crystal & space group & case & functional & result \\
\hline
cubic Cr$_3$Pt & No. 223 & double counting: fixed, bands: pbesol, kelvin: 600 & PBEsol+DMFT at 600 K with a fixed double counting, paramagnetic & DMFT gap in the paramagnetic phase 0.0 eV; mass renormalisation factor within DMFT 2.99; linear specific-heat coefficient γ (DMFT, per f.u.) 47.6 mJ/(mol K²); local magnetic moment at long times in dynamical mean-field theory 1.57 μB; DMFT instantaneous local magnetic moment 2.6 μB \\
tetragonal CoGePd & No. 129 & double counting: fixed, bands: r2scan, kelvin: 600 & r2SCAN+DMFT at 600 K with a fixed double counting, paramagnetic & DMFT gap in the paramagnetic phase 0.0 eV; largest screened local moment along one axis from paramagnetic DMFT 0.44 μB; largest instantaneous local magnetic moment along one axis from DMFT 1.44 μB \\
Na3FeSc2Ir2O9 & P-6m2 & double counting: following, kelvin: 600 & r2SCAN+DMFT at 600 K, paramagnetic & DMFT gap in the paramagnetic phase 2.3 eV; largest screened local moment along one axis from paramagnetic DMFT 4.62 μB; largest instantaneous local magnetic moment along one axis from DMFT 4.65 μB \\
tetragonal Fe$_7$N$_2$Sn & No. 123 & - & PBEsol+DMFT at 600 K with a fixed double counting, paramagnetic & DMFT gap in the paramagnetic phase 0.0 eV; largest instantaneous local magnetic moment along one axis from DMFT 2.92 μB; largest screened local moment along one axis from paramagnetic DMFT 2.75 μB \\
tetragonal Al$_4$CoFe$_3$ & No. 139 & double counting: fixed, bands: r2scan, kelvin: 600 & r2SCAN+DMFT at 600 K with a fixed double counting, paramagnetic & DMFT gap in the paramagnetic phase 0.0 eV; largest screened local moment along one axis from paramagnetic DMFT 0.87 μB; largest instantaneous local magnetic moment along one axis from DMFT 1.80 μB \\
tetragonal CoInPd$_2$ & No. 139 & double counting: fixed, kelvin: 600 & PBEsol+DMFT at 600 K with a fixed double counting, paramagnetic & DMFT gap in the paramagnetic phase 0.0 eV; largest screened local moment along one axis from paramagnetic DMFT 1.90 μB; largest instantaneous local magnetic moment along one axis from DMFT 1.99 μB \\
cubic MgMn$_7$ & No. 229 & double counting: fixed, bands: pbesol, kelvin: 600 & PBEsol+DMFT at 600 K with a fixed double counting, paramagnetic & DMFT gap in the paramagnetic phase 0.0 eV; largest screened local moment along one axis from paramagnetic DMFT 3.55 μB; largest instantaneous local magnetic moment along one axis from DMFT 3.70 μB \\
cubic CaMo$_2$O$_4$ & No. 227 & u: 4.2, double counting: following, bands: r2scan, kelvin: 600 & r2SCAN+DMFT at 600 K with U = 4.2 eV, paramagnetic & DMFT gap in the paramagnetic phase 1.52 eV; largest screened local moment along one axis from paramagnetic DMFT 2.73 μB; largest instantaneous local magnetic moment along one axis from DMFT 2.89 μB \\